Computed values

According to DFT (r2SCAN), Tm3GaO6 (Cmc21) has a unit cell volume of 501.6 Å³ and a number of formula units Z of 4.
At the DFT (r2SCAN) level, RuPt7 (Fm-3m) shows a unit-cell volume of 485.8 Å³ and a number of formula units Z of 4.
According to r²SCAN+rVV10, C6H8N2O2 (P-1) has a unit cell volume of 298.1 Å³, a number of formula units Z of 2 and a volume per atom of 8.280 Å³.
According to DFT (r2SCAN), La3YSb3Bi (Immm) has a unit-cell volume of 550.4 Å³ and a number of atoms in the cell of 16.
At the HSE06+D3 level, SbSiTe3 (R-3) shows a unit-cell volume (hexagonal axes) of 894.0 Å³ and a number of formula units Z of 6.
At the DFT (r2SCAN) level, LiMn5Ge2 (I-42d) shows a volume of the unit cell (32 atoms) of 443.8 Å³.
At the r²SCAN+rVV10 level, Mg4Se3O (P-43m) shows a cell volume of 171.4 Å³ and a number of formula units Z of 1.
At the DFT (r2SCAN) level, MnGaAs2 (I-42d) shows a volume of the unit cell of 369.6 Å³ and a number of atoms in the cell of 16.